LDA predicts that SnPbSi (P3m1, #156) has a cell volume (6 atoms) of 175.8 Å³ and a volume per atom of 29.30 Å³. PBEsol predicts that orthorhombic LaGaO3 has a cell volume of 235.4 Å³ and a number of atoms in the cell of 20.